Simulation summary

Within r2SCAN, SrCaAg [No. 62] is found to have a magnetization M of 0.00 μ_B/atom. Within r²SCAN+rVV10, NaSe [P63/mmc] is found to have a magnetization M of 0.00 μ_B/atom.